| formula | case | method | remark | result | expt. |
|---|---|---|---|---|---|
| R$\bar{3}$m PdCoO$_2$ (01$\bar{1}$2)/Pmn2$_1$ AgCu$_2$PS$_4$ (110) interface | - | r2SCAN+rVV10 with HSE06 band edges | this method failed a lab check: a barrier's change between two metals on one substrate | electron barrier height 1.49 eV; hole barrier height 1.00 eV | - |
| Ge→Si substitution at the TiGe$_2$(010)/Ge(001) junction interface | 1.24×10¹⁴ per cm² | HSE | an idealized interface; the same calculation in r2SCAN failed its lab check | electron injection barrier at the contact 0.58 eV; hole barrier height 0.17 eV | - |
| Er on an AlN (10$\bar{1}$0) substrate | - | r2SCAN with HSE06 band edges | this method failed its lab check; 4f levels left out | electron barrier height 2.45 eV; hole barrier height 3.16 eV | - |
| P6$_3$/mmc Tb (0001)/Immm Sr$_2$PdO$_3$ (001) interface | - | r2SCAN+rVV10 with HSE06 band edges | this method failed a lab check: a barrier's change between two metals on one substrate; 4f levels left out | electron barrier height 0.92 eV; hole barrier height 1.11 eV | - |
| P6$_3$/mmc Os (0001)/Pn$\bar{3}$m SiC$_2$N$_4$ (111) interface | - | r2SCAN+rVV10 with HSE06 band edges | this method failed a lab check: a barrier's change between two metals on one substrate | electron barrier height 2.77 eV; hole barrier height 2.80 eV | - |
| monolayer ZrS3 on Ca2N | - | r2SCAN+rVV10 with HSE06 band edges | the sheet didn't stay whole; this method failed a lab check: a barrier's change between two contacts, against spectra | electron barrier height 0.418 eV; hole barrier height 1.606 eV | - |
| TiSi on Si(110), with segregated Be | - | r2SCAN with HSE06 band edges | this method failed its lab check | electron barrier height 0.47 eV; hole barrier height 0.65 eV | - |
| Pm$\bar{3}$m ZrRh$_3$ (110)/Pbam Bi$_2$Al$_4$O$_9$ (010) interface | - | r2SCAN+rVV10 with HSE06 band edges | this method failed a lab check: a barrier's change between two metals on one substrate | electron barrier height 1.22 eV; hole barrier height 2.64 eV | - |
| Pt in place of Pd at the interface of Pd(001) on GaAs(001) | 1.56×10¹⁴ per cm² | HSE | this method puts another site lower; an idealized interface; the same calculation in r2SCAN failed its lab check on Si and Ge | electron injection barrier at the contact 0.82 eV; hole barrier height 0.53 eV | - |
| 1L-ZrS$_2$/Ga (010) interface | - | r2SCAN+rVV10 with HSE06 band edges | this method failed a lab check: a barrier's change between two contacts, against spectra | electron barrier height 0.375 eV; hole barrier height 1.611 eV | - |
| I4/mmm Mn2Au(110) on Ibam SiS2(010) | - | r2SCAN+rVV10 with HSE06 band edges | this method failed a lab check: a barrier's change between two metals on one substrate | electron barrier height 1.26 eV; hole barrier height 2.61 eV | - |
| Pt2Si on Ge(110) | - | r2SCAN with HSE06 band edges | - | electron barrier height 0.612 eV; hole barrier height 0.0407 eV | - |
| PdSn on a Ge (100) substrate | - | r2SCAN with HSE06 band edges | this method failed its lab check | electron barrier height 0.60 eV; hole barrier height 0.05 eV | - |
| Im$\bar{3}$m Ir$_3$Ge$_7$ (110)/P2$_1$2$_1$2$_1$ BaSiO$_3$ (001) interface | - | r2SCAN+rVV10 with HSE06 band edges | this method failed a lab check: a barrier's change between two metals on one substrate | electron barrier height 2.80 eV; hole barrier height 3.66 eV | - |
| HfO$_2$ gate dielectric on 4H-SiC | - | r2SCAN with hybrid band edges | a learned potential made the glass; this method failed a lab check: barrier for electrons | CBO (insulator − the semiconductor) 1.05 eV | the interface of HfO2 with SiC (4H): conduction band offset 1.1 eV (HfO2's edge is the higher) |
| CoGa$_3$ on an AlP (001) substrate | - | r2SCAN with HSE06 band edges | this method failed its lab check | electron barrier height 0.69 eV; hole barrier height 1.57 eV | - |